Calculated properties

With AMSET without the carriers' screening of phonons (r²SCAN's bands fitted to HSE06's, with spin-orbit coupling), we obtain for SrGeSe2 (Pmc21) an electron mobility at 600 K (AMSET) of 35 cm²/Vs, an AMSET power factor at 600 K and optimal electron doping of 4.9 μW/(cm K²), a thermoelectric power from AMSET for 10¹⁹ electrons/cm³ at 600 K of -258 μV/K, a zT_max (n-type, 600 K, assumed κ_lat) of 0.24, a μe (AMSET, 600 K, second-best axis) of 38 cm²/Vs and a Fröhlich scattering rate for electrons in the pristine material at 600 K of 145.7 per ps.
Calculations on MgZn2N2 (P-3m1) with AMSET without the carriers' screening of phonons (r²SCAN's bands fitted to HSE06's, with spin-orbit coupling) yield an electron mobility at 600 K (AMSET) of 123 cm²/Vs, an AMSET power factor at 600 K and optimal electron doping of 2.8 μW/(cm K²), a thermoelectric power from AMSET for 10¹⁹ electrons/cm³ at 600 K of -142 μV/K, a zT_max (n-type, 600 K, assumed κ_lat) of 0.14, a μe (AMSET, 600 K, second-best axis) of 113 cm²/Vs and a Fröhlich scattering rate for electrons in the pristine material at 600 K of 85.4 per ps.